First-principles data

Q: What does GGA-PBEsol give for ScGe₂TaO₆ (space group Amm2)?
A: The volume of the unit cell (20 atoms) is 264.6 Å³ and the volume per atom is 13.23 Å³.

Task: estimate the r2SCAN+rVV10 result for tungsten telluride (space group R3m).
Answer: volume of the unit cell (hexagonal axes, Z = 3) 233.1 Å³

Q: What does r2SCAN+rVV10 give for Ag₂ZnPtS₄ (space group P2₁/c)?
A: The volume of the unit cell (32 atoms) is 587.8 Å³ and the volume per atom is 18.37 Å³.

Task: estimate the GGA-PBEsol result for SrPbCuO₃ (space group Imm2).
Answer: volume of the unit cell 174.6 Å³ and number of formula units Z 2

Q: What does r²SCAN give for Zn₂BeSe₃ (space group Cmc2₁)?
A: The volume of the unit cell is 497.5 Å³, the number of formula units Z is 4 and the volume per atom is 20.73 Å³.

Q: What does LDA give for CoPd (space group P3̄m1)?
A: The volume of the unit cell (4 atoms) is 49.41 Å³.

Task: estimate the GGA-PBEsol result for W₂MoSi₆ (space group C222).
Answer: volume of the unit cell (Z = 2) 239.0 Å³

Q: What does r²SCAN give for TaMo₆ (space group R3̄)?
A: The volume of the unit cell (hexagonal axes) is 334.5 Å³ and the number of atoms in the cell is 21.

Task: estimate the HSEsol result for Al₁₅C₈SbS₈ (space group C2).
Answer: volume of the unit cell (64 atoms) 980.5 Å³

Q: What does EAM (force field) give for Ta8PdPt (space group P-1)?
A: The volume of the unit cell (Z = 1) is 178.4 Å³ and the volume per atom is 17.84 Å³.

Task: estimate the r²SCAN result for CaSc₂O (space group R3̄m).
Answer: volume of the unit cell (hexagonal axes, 12 atoms) 242.0 Å³

Q: What does r2SCAN+D4 give for strontium bismuth niobate (space group Cmc2₁)?
A: The volume of the unit cell is 767.8 Å³ and the number of atoms in the cell is 56.

Q: What does MS0 give for Sc₂Sn (space group P6₃/mmc)?
A: The volume of the unit cell is 136.2 Å³ and the number of atoms in the cell is 6.

Q: What does r²SCAN give for ZrFe₂Zn₂₀ (space group Fd3̄m)?
A: The volume of the unit cell is 2620 Å³ and the number of formula units Z is 8.

Q: What does r2SCAN+rVV10 give for MgAu2Sn (space group Fm-3m)?
A: The volume of the unit cell (16 atoms) is 305.1 Å³ and the volume per atom is 19.07 Å³.

Q: What does r²SCAN give for TaTi₂VO₈ (space group Pmmm)?
A: The volume of the unit cell is 129.2 Å³ and the number of atoms in the cell is 12.

Task: estimate the GGA-PBEsol result for PtCuAl2 (space group P-3m1).
Answer: volume of the unit cell (4 atoms) 63.65 Å³ and volume per atom 15.91 Å³

Q: What does GGA-PBEsol give for CaMg2Au2 (space group I4/mmm)?
A: The volume of the unit cell is 218.9 Å³ and the number of formula units Z is 2.

Q: What does r²SCAN give for ScPd₂Sb (space group Fm3̄m)?
A: The volume of the unit cell (Z = 4) is 283.3 Å³ and the volume per atom is 17.71 Å³.

Q: What does r²SCAN give for ZrCuSi (space group Pnma)?
A: The volume of the unit cell is 185.2 Å³ and the number of formula units Z is 4.

Q: What does Stillinger-Weber (force field) give for Cd₃ZnSe₄ (space group I4̄2m)?
A: The volume of the unit cell is 422.2 Å³ and the number of formula units Z is 2.

Q: What does r2SCAN+rVV10 give for C15H20ClNO3 (space group P-1)?
A: The volume of the unit cell (Z = 2) is 674.4 Å³.

Q: What does r2SCAN+rVV10 give for PaO2Br (space group Cmcm)?
A: The volume of the unit cell (Z = 4) is 340.3 Å³.

Q: What does r²SCAN give for ScMn₂Ge₄ (space group I4/mmm)?
A: The volume of the unit cell (14 atoms) is 231.5 Å³ and the volume per atom is 16.53 Å³.